r²SCAN+rVV10 predicts that VSbSe (C2/m) has an absolute value of the nuclear quadrupole coupling constant of antimony of 469 MHz, a Sb NQR frequency ν<sub>NQR</sub> (highest line) of 140 MHz, a principal component of the electric field gradient at the selenium site of -4.82 ×10²¹ V/m² and a selenium electric field gradient (EFG) asymmetry parameter of 0.10.
r2SCAN predicts that HfCuAl (P-6m2) has an absolute value of the nuclear quadrupole coupling constant of aluminum of 8.69 MHz and an Al NQR frequency ν<sub>NQR</sub> (highest line) of 2.61 MHz.